monoclinic Pu1 Rb2 Te6 U2 in C2/m, No. 12 was studied in r2SCAN+rVV10, where its magnetic moment equals 0.00 μB per formula unit.
Within r²SCAN, PdFe4 in C2/m (remark: another spin order may be lower) is found to have a magnetic moment of 11.7 μB per formula unit.
tetragonal Al3 Co4 Mn4 N16 P4 Si1 in P-4, No. 81 was studied in r²SCAN, where its magnetic moment equals 9.00 μB per formula unit.
rhombohedral Co1 F6 Sn1 in R-3, No. 148 was studied in r2SCAN+rVV10 (remark: other calculations of this phase find no net moment), where its magnetic moment equals 3.00 μB per formula unit.
orthorhombic Fe1 K1 O2 in Pbca, No. 61 was studied in r2SCAN+D4 (remark: in its own antiferromagnetic order), where its magnetic moment equals 0.00 μB per formula unit.
Within r2SCAN+rVV10, Cs2Ba3S4 in C2/m is found to have a magnetic moment of 0.00 μB per formula unit.
tetragonal Ba3 O7 Sn2 in I4/mmm, No. 139 was studied in r2SCAN+rVV10, where its magnetic moment equals 0.00 μB per formula unit.
Within r2SCAN+rVV10, tetragonal Ag1 Ga1 Hg2 Te4 in I-42m, No. 121 is found to have a magnetic moment of 0.00 μB per formula unit.
Within r²SCAN, hexagonal Hf1 Pd6 Ti1 in P6_3/mmc, No. 194 is found to have a magnetic moment of 0.00 μB per formula unit.
Within HSE06, CrAuTe4 in P2/m is found to have a magnetic moment of 0.00 μB per formula unit.
Within r²SCAN, hexagonal Rb1 Tl3 in P6_3/mmc, No. 194 is found to have a magnetic moment of 0.00 μB per formula unit.
Within PBEsol, cubic F6 Li1 Ni1 Rb2 in Fm-3m, No. 225 (remark: another spin order may be lower) is found to have a magnetic moment of 1.0 μB per formula unit.
Within r2SCAN+U, monoclinic Cl12 Cr3 Cs4 in Cm, No. 8 (remark: the magnetic order is undecided) is found to have a magnetic moment of 4.00 μB per formula unit.
Within r²SCAN, RuIrF6 in R-3 (remark: the magnetic order is undecided) is found to have a magnetic moment of 1.00 μB per formula unit.
Within r2SCAN+U, orthorhombic Ba2 O6 Ta1 Ti1 in Immm, No. 71 is found to have a magnetic moment of 0.00 μB per formula unit.
tetragonal Hg1 Mg1 P4 Si2 in I-4, No. 82 was studied in HSE06, where its magnetic moment equals 0.00 μB per formula unit.
Hf3Co4Zn in R-3m was studied in r2SCAN+rVV10, where its magnetic moment equals 2.12 μB per formula unit.
Within r²SCAN, orthorhombic Cs1 Cu2 P1 S4 in Pmn2_1, No. 31 is found to have a magnetic moment of 0.00 μB per formula unit.
Within PBEsol, orthorhombic Au2 Fe4 Pt1 in Cmmm, No. 65 (remark: another spin order may be lower) is found to have a magnetic moment of 11.35 μB per formula unit.
Within r²SCAN, orthorhombic Hf3 O8 Ti1 in Fmm2, No. 42 is found to have a magnetic moment of 0.00 μB per formula unit.
Within r2SCAN+rVV10, trigonal Hf2 N2 S1 in P-3m1, No. 164 is found to have a magnetic moment of 0.00 μB per formula unit.
Within r2SCAN+D4, orthorhombic Cu1 H1 S1 in Pca2_1, No. 29 is found to have a magnetic moment of 0.00 μB per formula unit.
Within r²SCAN, monoclinic B2 O6 Ti1 Zn1 in C2/c, No. 15 is found to have a magnetic moment of 0.00 μB per formula unit.
Within r2SCAN+U, NiMnF4 in P21/c is found to have a magnetic moment of 0.00 μB per formula unit.